DFT results

Pnnm OsAs2(101) on P-43n Ag3PO4(100) by r2SCAN+rVV10 -> work of separation 1.77 J/m², shortest distance across 2.00 Å, interface dipole -0.01 eV
hexagonal Zr3Al3C5 (0001) with a cubic TmMg (111) overlayer by r2SCAN+rVV10 -> work of separation 2.40 J/m², shortest distance across 2.78 Å, contact potential 0.96 eV
F-43m AlAs(110) on Pm-3m Na3OCl(100) by r2SCAN+rVV10 -> work of separation 1.58 J/m², shortest distance across 1.70 Å, interface dipole 1.67 eV
W (110) deposited on ScN (001) (rock salt type) by r2SCAN+rVV10 (remark: this method failed its lab check) -> work of separation 2.38 J/m², work of adhesion (at most twice the metal's surface energy) 2.38 J/m², contact angle 113 degrees
P-3m1 Nd2O2S(0001) on P63/mmc WS2(0001) by r2SCAN+rVV10 -> work of separation 0.41 J/m², shortest distance across 2.91 Å, interface dipole -0.02 eV
orthorhombic Pd3B (010) with a cubic Li (110) overlayer, coincidence cell 2 by r2SCAN+rVV10 -> work of separation 2.83 J/m², shortest distance across 2.46 Å, contact potential -0.999 eV
rhombohedral LiCoO2 (10-14) with an InSe (0001) (P-6m2) overlayer by r2SCAN+rVV10 -> work of separation 0.36 J/m², shortest distance across 2.97 Å, interface dipole 0.07 eV
trigonal Sb2Te (0001) with a cubic HfMo2 (100) overlayer by r2SCAN+rVV10 -> work of separation 3.03 J/m², shortest distance across 2.81 Å, contact potential -0.582 eV
orthorhombic CrB4 (100) with a tetragonal RuO2 (110) overlayer by r2SCAN+rVV10 -> work of separation 3.80 J/m², shortest distance across 1.42 Å, contact potential 1.72 eV
hexagonal BaNiO3 (10-10) with a tetragonal FeF2 (101) overlayer by r2SCAN+rVV10 -> work of separation 0.824 J/m², shortest distance across 1.89 Å, interface dipole 1.39 eV
Fm-3m Cs2PbCl6(110) on C2/m BiSe2(100) by r2SCAN+rVV10 -> work of separation 0.53 J/m², shortest distance across 2.59 Å, interface dipole 0.69 eV
monoclinic HfO2 (10-1) with a tetragonal Fe2B (101) overlayer by r2SCAN+rVV10 (remark: this method failed a lab check: work of separation) -> work of separation 1.81 J/m²
Pm-3m TiIr3(110) on I-42d CuAlS2(110) by r2SCAN+rVV10 (remark: this method failed a lab check: work of separation) -> work of separation 2.54 J/m²
cubic SnTe (100) with an orthorhombic TiSi (210) overlayer by r2SCAN+rVV10 (remark: this method failed a lab check: work of separation) -> work of separation 0.96 J/m²
orthorhombic CuSe2 (101) with a cubic TbAs (100) overlayer by r2SCAN+rVV10 -> work of separation 0.740 J/m², shortest distance across 2.40 Å, contact potential -1.22 eV
tetragonal TaBO4 (110) with a cubic TiN (100) overlayer by r2SCAN+rVV10 (remark: this method failed a lab check: work of separation) -> work of separation 0.832 J/m²
tetragonal Nb3B2 (100) with a cubic LiGa (110) overlayer by r2SCAN+rVV10 -> work of separation 2.73 J/m², shortest distance across 2.30 Å, contact potential 0.11 eV
cubic BP (110) with a cubic Fe (110) overlayer, coincidence cell 2 by r2SCAN+rVV10 (remark: this method failed a lab check: work of separation) -> work of separation 3.42 J/m²
orthorhombic InVO4 (001) with a cubic Ag (110) overlayer, coincidence cell 2 by r2SCAN+rVV10 (remark: this method failed a lab check: work of separation) -> work of separation 1.45 J/m²
rhombohedral MoS2 (0001) with a tetragonal ZnAl2Se4 (100) overlayer by r2SCAN+rVV10 -> work of separation 0.165 J/m², shortest distance across 3.38 Å, interface dipole -0.118 eV
Fd-3m NdMg2(110) on Im-3m Mo(110) by r2SCAN+rVV10 -> work of separation 2.91 J/m², shortest distance across 2.71 Å, contact potential -1.51 eV
orthorhombic BaNb2O6 (010) with a monoclinic Cu2SiSe3 (010) overlayer by r2SCAN+rVV10 -> work of separation 0.893 J/m², shortest distance across 1.66 Å, interface dipole 1.27 eV
cubic CaF2 (111) with a trigonal Ge2Sb2Te5 (0001) overlayer by r2SCAN+rVV10 -> work of separation 0.209 J/m², shortest distance across 3.19 Å, interface dipole 0.222 eV
tetragonal BaHfN2 (001) with a cubic NaBr (100) overlayer by r2SCAN+rVV10 -> work of separation 0.627 J/m², shortest distance across 2.83 Å, interface dipole 1.97 eV